Computed values

Within r2SCAN meta-GGA, La4Ir6O19 (I23) is found to have a magnetization of 0.063 T.

Within r2SCAN meta-GGA, Y3Rh2Si2 (Pbcm) is found to have a magnetization of 0.051 T and a spin polarization at EF of 7 %.

Within r2SCAN meta-GGA, Ti2IrAl3 (P63/mmc) is found to have a magnetization of 0.29 T and a spin polarization at EF of 30 %.

MnVO3 (Cc) was studied in r²SCAN+U, where its magnetization equals 0.00 T and its ferromagnetic stabilization energy relative to the lowest competing magnetic order equals -8 meV per magnetic atom.